First-principles data

Task: estimate the r²SCAN+rVV10 result for CsCu<sub>2</sub>I<sub>2</sub>Cl (P2<sub>1</sub>/m).
Answer: E<sub>form</sub> -0.90 eV per atom

Task: estimate the r²SCAN+rVV10 with HSE06 band edges result for a hexagonal TlInS<sub>2</sub>(10-10)/tetragonal BaO<sub>2</sub>(001) heterostructure.
Answer: valence band discontinuity ΔE<sub>v</sub> (positive if higher in TlInS<sub>2</sub>) 0.858 eV and conduction band discontinuity ΔE<sub>c</sub> (positive if higher in TlInS<sub>2</sub>) -2.22 eV

Task: estimate the PET-MAD-S 1.6 (machine-learned potential) result for CaInN (P4/nmm).
Answer: average volume per atom 18.4 A^3/atom

Q: What does HISS give for In4PBi3 (P-43m)?
A: The computed energy gap is 0.00 eV.

Q: What does r2SCAN give for ScCrRh<sub>14</sub> (P4/mmm)?
A: The distance between nearest rhodium atoms is 2.66 angstrom, the shortest Cr–Rh distance is 2.70 angstrom and the shortest Sc–Rh distance is 2.70 angstrom.

Task: estimate the r²SCAN+rVV10 result for C<sub>8</sub>H<sub>12</sub>Cl<sub>6</sub>CuN<sub>4</sub>S<sub>2</sub> (P-1).
Answer: Bader volume averaged over Cu sites 13.4 Å3, Bader volume averaged over C sites 9.1 Å3, Bader volume averaged over N sites 15.1 Å3, Bader volume averaged over H sites 4.5 Å3, Bader volume averaged over S sites 24.1 Å3 and Bader volume averaged over Cl sites 31.3 Å3

Task: estimate the r²SCAN+rVV10 result for C<sub>12</sub>H<sub>25</sub>Cl<sub>3</sub>CuN<sub>4</sub> (R3).
Answer: spin splitting between the valence band edges 0.15 eV and fully spin-polarised energy range at the bottom of the conduction band 3.20 eV

Task: estimate the r2SCAN result for Ta<sub>6</sub>Nb<sub>5</sub>Pt (Immm).
Answer: Fermi-level DOS including spin-orbit effects 0.89 per eV per atom and cohesion energy calculated with SO coupling 7.00 eV per atom